Simulation summary

Y3Pd20Ge6 in Fm-3m, cubic
functional: r2SCAN
conventional cell volume: 1908 Å³
number of atoms in the cell: 116

ordered Mg0.875Cd0.0625Zn0.0625O in P4/mmm, tetragonal
functional: HSE06
conventional cell volume (32 atoms): 307.5 Å³
volume per atom: 9.610 Å³

TaSbO5 in I4mm
functional: PBEsol
conventional cell volume: 257.8 Å³
number of formula units Z: 2
volume per atom: 18.41 Å³

6R-lead diiodide
functional: r²SCAN+rVV10
conventional cell volume (hexagonal axes, 9 atoms): 383.3 Å³
volume per atom: 42.59 Å³

AgAl in Cmmm, orthorhombic
functional: r2SCAN
conventional cell volume: 66.97 Å³
number of formula units Z: 2
volume per atom: 16.74 Å³

Cu2ZnIn2Se5 in Cm, monoclinic
functional: MACE-MPA-0 (machine-learned potential)
conventional cell volume: 501.5 Å³
number of formula units Z: 2

C4H18B10N2 in C2/c, monoclinic
functional: r²SCAN+rVV10
conventional cell volume (Z = 4): 1157 Å³

Nd6CuW2O13Cl5 in P-1
functional: r²SCAN+rVV10
conventional cell volume: 790.6 Å³
number of atoms in the cell: 54
volume per atom: 14.64 Å³

NiPdPuO6 in P-31c, trigonal
functional: r²SCAN+U
conventional cell volume: 207.2 Å³
number of atoms in the cell: 18

Ni5Cu3Au in Imm2
functional: MACE-MPA-0 (machine-learned potential)
conventional cell volume (18 atoms): 216.8 Å³

RbNa2P in Fm-3m, cubic
functional: r²SCAN+D3(BJ)
conventional cell volume (Z = 4): 383.1 Å³

AlV(BO3)2 in R-3
functional: PBE
conventional cell volume (hexagonal axes): 259.8 Å³
number of atoms in the cell: 30

BaIrPb in P4/nmm, tetragonal
functional: r2SCAN
conventional cell volume: 177.8 Å³
number of formula units Z: 2

Sc2PdAl3 in R-3m, rhombohedral
functional: r2SCAN
conventional cell volume (hexagonal axes): 314.2 Å³
number of atoms in the cell: 18

Li3Ge2Cl7 in Cmc2_1, orthorhombic
functional: r2SCAN
conventional cell volume (48 atoms): 1079 Å³

NiBe5 in F-43m, cubic
functional: r2SCAN
conventional cell volume (24 atoms): 193.2 Å³

BaSrSO in I-4m2, tetragonal
functional: PBEsol+D3
conventional cell volume: 387.5 Å³
number of formula units Z: 4

PdCl2 (palladium dichloride) in R-3m, rhombohedral
functional: LDA
conventional cell volume (hexagonal axes, Z = 3): 172.2 Å³
volume per atom: 19.14 Å³

ZrNiAuAl in P-3m1, trigonal
functional: HSE12s+SOC
conventional cell volume: 130.6 Å³
number of atoms in the cell: 8

SrYAu2Ga2 in P-3m1, trigonal
functional: PBEsol
conventional cell volume (Z = 1): 133.4 Å³

InAl2As3 in P3m1
functional: GFN1-xTB (tight binding)
conventional cell volume (6 atoms): 138.8 Å³

KCuI2 in I-42d, tetragonal
functional: rev-vdW-DF2
remark: doubtful: it relaxed to a cell whose proportions differ from the given one's by over 8%
conventional cell volume (Z = 4): 561.9 Å³
volume per atom: 35.12 Å³

LaYCu2In6 in Amm2, orthorhombic
functional: BEEF-vdW
conventional cell volume (Z = 2): 487.8 Å³
volume per atom: 24.39 Å³

luzonite AlGa3As4 in P-43m
functional: r2SCAN
conventional cell volume: 182.3 Å³
number of formula units Z: 1
volume per atom: 22.79 Å³

Y5ScN4 in C2/m, monoclinic
functional: PBEsol
conventional cell volume: 344.2 Å³
number of atoms in the cell: 20

BaSr2MgO in P4/mmm, tetragonal
functional: HSE06
conventional cell volume (5 atoms): 158.7 Å³

SrAl2TiO6 in R-3, rhombohedral
functional: rigid-ion Morse (force field)
conventional cell volume (hexagonal axes, 30 atoms): 382.4 Å³

Cd3HgZnS5 in Cm, monoclinic
functional: Stillinger-Weber (force field)
conventional cell volume: 476.1 Å³
number of formula units Z: 2

Zr5Co4Zn in P4/mmm, tetragonal
functional: r2SCAN
conventional cell volume: 169.2 Å³
number of formula units Z: 1

PtNi2Sn in Fm-3m, cubic
functional: SevenNet-l3i5 (machine-learned potential)
conventional cell volume (16 atoms): 225.9 Å³

beta-cadmium diphosphide in P4_32_12, tetragonal
functional: HSE06
conventional cell volume (Z = 8): 562.8 Å³

cubic barium titanium oxide
functional: r2SCAN
conventional cell volume (5 atoms): 63.71 Å³